Computed values

[r2SCAN with spin–orbit coupling] monoclinic InGaAl2O6 (C2/c): valence-band spin-splitting energy = 0.00 meV, valence-band spin-splitting coefficient α = 0.00 eV Å, conduction-band spin splitting = 0.00 meV, conduction-band spin-splitting coefficient α = 0.00 eV Å
[r2SCAN with spin–orbit coupling] monoclinic Na2WTe4O12 (C2/c): valence-band spin-splitting energy = 0.00 meV, valence-band spin-splitting coefficient α = 0.00 eV Å, conduction-band spin splitting = 0.00 meV, conduction-band spin-splitting coefficient α = 0.00 eV Å
[r2SCAN with spin–orbit coupling] triclinic BiAs2S4 (P1): valence-band spin-splitting energy = 39 meV, conduction-band spin splitting = 320 meV
[r2SCAN with spin–orbit coupling] WMo3Te2Se6 (P-6m2): valence-band spin-splitting energy = 410 meV, conduction-band spin splitting = 4 meV